With GGA-PBEsol, we obtain for Fe2Nb3Pd in Fd-3m a heat of formation of 0.0 eV per atom.

With r2SCAN meta-GGA, we obtain for BaCaCu2Ga2 in P-3m1 a heat of formation of -0.3 eV per atom.

Calculations on Ge3La2O2Sc4 in I4/mmm with r2SCAN meta-GGA yield a heat of formation of -1.8 eV per atom.

With r2SCAN meta-GGA, we obtain for B2Eu3O6 in C2/c a heat of formation of -3.0 eV per atom.

Calculations on FeHf5Zn4 in P4/mmm with HSE06 hybrid DFT (remark: doubtful: it includes the strain energy of another functional's geometry) yield a heat of formation of -0.1 eV per atom.

Calculations on Al2Zn5 in P4/mbm with r2SCAN meta-GGA yield a heat of formation of 0.1 eV per atom.

Calculations on Co2Mg4O8Ti in I4/mmm with r2SCAN meta-GGA yield a heat of formation of -2.5 eV per atom.

Calculations on Nb10Ge6C in P-31m with r2SCAN meta-GGA yield a heat of formation of -0.6 eV per atom.

With r2SCAN meta-GGA, we obtain for O6SrV2 in C2/m a heat of formation of -2.8 eV per atom.

With r2SCAN meta-GGA, we obtain for CuNi5Te8 in F-43m a heat of formation of -0.2 eV per atom.

Calculations on AgPt2Sc in P4/mmm with r2SCAN meta-GGA yield a heat of formation of -0.9 eV per atom.

With r2SCAN+rVV10, we obtain for BaMg2In2 in I4/mmm a heat of formation of -0.4 eV per atom.

Calculations on KNaPRb in F-43m with SCAN+rVV10 yield a heat of formation of -0.3 eV per atom.

With r2SCAN meta-GGA, we obtain for a random mixed crystal of La1.5Gd0.5O3 in Ia-3 a heat of formation of -3.7 eV per atom.

With r2SCAN meta-GGA, we obtain for Cs2Na2SeTe in P4mm a heat of formation of -1.3 eV per atom.

Calculations on AlLa2O6Sc in C2/m with SevenNet-0+D3(BJ) (machine-learned potential) yield a heat of formation of -3.6 eV per atom.

Calculations on orthorhombic F6W with r2SCAN+rVV10 yield a heat of formation of -2.9 eV per atom. Experiment gives F6W (phase not stated) a formation enthalpy of -418.2 kcal/mol, or -2.591 eV/atom (solid, referred to 298 K, above its melting point).

With r2SCAN+SOC, we obtain for Sr3Mg3In2Ga in P-62m a heat of formation of -0.4 eV per atom.

With r2SCAN meta-GGA, we obtain for B2NiV2 in P4/mbm a heat of formation of -0.7 eV per atom.

With r2SCAN meta-GGA, we obtain for AmF7K2 in C2/c a heat of formation of -3.1 eV per atom.

Calculations on IrLi4 in P4/mcc with r2SCAN+rVV10 yield a heat of formation of 0.0 eV per atom.

With r2SCAN+rVV10, we obtain for BaRh4Sb12 in Im-3 a heat of formation of -0.5 eV per atom.

With r2SCAN meta-GGA, we obtain for manganoquadratite (AgAsMnS3) a heat of formation of -0.5 eV per atom.

With r2SCAN meta-GGA, we obtain for Ti3NbZn2 in Cmmm a heat of formation of -0.1 eV per atom.